DFT results

Q: What does HSE12 give for RuTi₂Ge₂ [P4/mbm, #127]?
A: The unit cell volume (Z = 2) is 151.7 Å³.

Q: What does r²SCAN+rVV10 give for Al₂Ba₂GeSi [P6̄m2, #187]?
A: The unit cell volume is 166.6 Å³ and the number of formula units Z is 1.

Q: What does SevenNet-l3i5 (machine-learned potential) give for monoclinic fergusonite lutetium niobate?
A: The unit cell volume (Z = 4) is 291.1 Å³ and the volume per atom is 12.13 Å³.

Q: What does r²SCAN+rVV10 give for PdFe₂S₄ [P4̄m2, #115]?
A: The unit cell volume is 965.4 Å³ and the number of atoms in the cell is 56.

Q: What does PBEsol give for AlGaNP [Pmc2₁, #26]?
A: The unit cell volume is 120.4 Å³ and the number of formula units Z is 2.

Task: estimate the r2SCAN result for Mg₄CuO₅ [I4/mmm, #139].
Answer: unit cell volume (20 atoms) 185.8 Å³

Task: estimate the r²SCAN-L result for tin ditelluride (SnTe₂) [I4/mcm, #140].
Answer: unit cell volume 387.7 Å³ and number of atoms in the cell 12

Task: estimate the r²SCAN+rVV10 result for Rb3BS3 [P21/c].
Answer: unit cell volume 813.1 Å³, number of formula units Z 4 and volume per atom 29.04 Å³

Task: estimate the PET-OMAD-S (machine-learned potential) result for ordered CdSe₀.₅S₀.₅ [P4̄m2, #115].
Answer: unit cell volume (4 atoms) 105.5 Å³

Task: estimate the LAK result for C11b tungsten disilicide.
Answer: unit cell volume (6 atoms) 80.95 Å³

Task: estimate the r2SCAN result for ZnZrGe [P4/nmm, #129].
Answer: unit cell volume (Z = 2) 103.1 Å³

Q: What does optB88-vdW give for HgF2 [Fm-3m]?
A: The unit cell volume (12 atoms) is 176.8 Å³ and the volume per atom is 14.73 Å³.

Task: estimate the B3PW91 result for lanthanum sesquiselenide (La₂Se₃) [R3̄c, #167].
Answer: unit cell volume (hexagonal axes) 1010 Å³ and number of formula units Z 6

Q: What does r²SCAN+rVV10 give for RuTiTe [F4̄3m, #216]?
A: The unit cell volume (Z = 4) is 225.2 Å³.

Q: What does SevenNet-l3i5 (machine-learned potential) give for CoMnB₂ [I4̄m2, #119]?
A: The unit cell volume (16 atoms) is 128.2 Å³ and the volume per atom is 8.011 Å³.

Task: estimate the r²SCAN+U+rVV10 result for Mg3NiO4 [R-3m].
Answer: unit cell volume (hexagonal axes) 220.6 Å³, number of atoms in the cell 24 and volume per atom 9.190 Å³

Task: estimate the LDA result for zinc-blende cobalt mononitride.
Answer: unit cell volume (8 atoms) 72.33 Å³ and volume per atom 9.042 Å³

Q: What does r2SCAN give for Am₃BiO₃ [C2/m, #12]?
A: The unit cell volume (Z = 4) is 579.3 Å³.

Task: estimate the LDA result for CsAlO2 [Fd-3m].
Answer: unit cell volume 523.3 Å³, number of atoms in the cell 32 and volume per atom 16.35 Å³

Q: What does r2SCAN give for iridium ditelluride (IrTe₂) [C2/m, #12]?
A: The unit cell volume (Z = 6) is 436.6 Å³.

Q: What does LAK give for Ruddlesden-Popper strontium orthostannate [I4/mmm, #139]?
A: The unit cell volume (14 atoms) is 211.6 Å³ and the volume per atom is 15.11 Å³.

Q: What does r2SCAN give for URh₂O₆ [P4₂/mnm, #136]?
A: The unit cell volume is 212.6 Å³ and the number of formula units Z is 2.

Q: What does PET-OMat-S+D3(BJ) (machine-learned potential) give for C₁₈H₄Br₄N₄S₄ [P1̄, #2]?
A: The unit cell volume is 482.3 Å³ and the number of atoms in the cell is 34.

Q: What does r2SCAN give for double perovskite BYNO?
A: The unit cell volume is 608.6 Å³ and the number of atoms in the cell is 40.